[DFT-HSE06] w-boron nitride(21-30) surface (P63mc), top layer BN, then BN, from the bulk band edges: surface electron affinity = 0.69 eV; vs experiment: BN (cubic, F-43m): surface electron affinity = -0.3 eV
[r2SCAN+rVV10] amorphous hafnium aluminum lanthanum oxide (Al/(Hf+Al+La) = 0.18, La/(Hf+Al+La) = 0.15) (remark: a learned potential made the glass; this method failed its lab check; its conductivities tend to be low): Allen-Feldman thermal conductivity at 300 K = 0.806 W/(m K), thermal diffusivity at 300 K = 0.330 mm²/s
[r2SCAN+rVV10] Mg2Al2Se5 (P-3m1): electron effective mass = 0.22 electron masses
[r2SCAN+rVV10] monoclinic Ni3Sn4(001) on top of cubic AlAs(100) (remark: this method failed a lab check: work of separation): work of separation = 1.28 J/m²
[r2SCAN + SOC] VNiRuAl (F-43m): spin magnetisation = 0.46 T
[r2SCAN+U] Na2ZnMnO4 (P2/m): electrons per atom (filled shells, Zn 3d) = 9.9, band centre from the valence band top (filled shells, Zn 3d) = -4.79 eV, electrons per atom (filled shells, Mn 3d) = 4.8, band centre from the valence band top (filled shells, Mn 3d) = -4.72 eV, electrons per atom (filled shells, O 2p) = 5.2, band centre from the valence band top (filled shells, O 2p) = -3.30 eV
[r2SCAN+rVV10] Sc4BiSbTe2 (P2/m): elastic constant (C46) = 20.2 GPa
[DFT-r2SCAN] TiNb2AlB8 (P6/mmm): bulk modulus = 251 GPa
[r2SCAN+rVV10] aluminum monotelluride (P-6m2): volume = 31.3 Å³ per atom
[DFT-r2SCAN] Ca2RhAuN (P4/mmm): states at the Fermi level per eV per atom of its element (Ca 3d) = 0.26, states at the Fermi level per eV per atom of its element (Rh 4d) = 0.46, states at the Fermi level per eV per atom of its element (Au 5d) = 0.031, states at the Fermi level per eV per atom of its element (N 2p) = 0.27
[DFT-r2SCAN] α-calcium pentafluoroaluminate: distance to the next valence band = 0.00 eV
[DFT-r2SCAN] SrZnSi (P-6m2): colour CIELAB (L*) = 74, colour CIELAB (a*) = -3, colour CIELAB (b*) = 25, colour CIELAB (C*) = 25
[r2SCAN shifted to the HSE06 gap] KNaCeF6 (P-3): refractive index at long wavelengths = 1.58, electronic permittivity = 2.51, refractive index at 589 nm = 1.62, birefringence at long wavelengths = 0.034, birefringence at 589 nm = 0.037, Abbe number = 26
[r2SCAN+rVV10] Na3Tl2NbSe6 (C2/m): colour CIELAB (L*) = 60, colour CIELAB (a*) = -1, colour CIELAB (b*) = 10, colour CIELAB (C*) = 10
[r2SCAN+rVV10] amorphous silicon calcium oxide (Ca/(Si+Ca) = 0.38) (remark: a learned potential made the glass; this method failed its lab check; its conductivities tend to be low): Allen-Feldman thermal conductivity (600 K) = 0.943 W/(m K)
[DFT-r2SCAN] Sc4RuRh (P4/mmm): formation energy = -0.57 eV per atom